Computed values

We ran r2SCAN+rVV10 on VSiTe3 (P-1) and found that its inverse volume compressibility is 22.8 GPa.
When Ti6PtGa (Pm-3) is calculated with r2SCAN meta-GGA, the inverse volume compressibility is 143 GPa.
We ran r2SCAN+rVV10 on La3SbN (P63/mmc) and found that its inverse volume compressibility is 61.3 GPa.
We ran r2SCAN meta-GGA on intermetallic BaRhZnIn2 (P4/mmm) and found that its inverse volume compressibility is 63.0 GPa.